rutile stannic oxide (P4$_2$/mnm), K$_{Sn}$ center | HSE06 hybrid DFT (remark: further charges may be stable) | ZPL energy for hole capture by the -2 charge state: 1.61 eV | reorganization energy for hole capture by the q = -2 defect: 0.91 eV | average phonon energy for hole capture in charge state -2: 33 meV | classical energy barrier for hole capture by multiphonon emission at charge -2: 0.13 eV | luminescence peak if a centre of charge -2 captures a hole radiatively: 0.70 eV | PL FWHM (300 K, hole capture, initial charge -2): 0.54 eV
gadolinium aluminate (R-3c) | r2SCAN meta-GGA | square root of the per-axis mean-square displacement (MSD) of Gd at 0 K: 0.032 angstrom | square root of the per-axis mean-square displacement (MSD) of Al at 0 K: 0.040 angstrom | square root of the per-axis mean-square displacement (MSD) of O at 0 K: 0.054 angstrom
Ba$_4$CuZn (P4/mmm) | HSE06 hybrid DFT | E$_f$: -0.05 eV per atom
Na3RhF6 (P21/c) | HSE06 hybrid DFT | theoretical direct band gap: 4.68 eV | theoretical energy gap including spin-orbit interaction: 4.61 eV